First-principles data

When NaYSe2 [R-3m] is calculated with r2SCAN+rVV10, the unit cell volume (hexagonal axes) is 301.9 Å³, the number of formula units Z is 3 and the volume per atom is 25.16 Å³.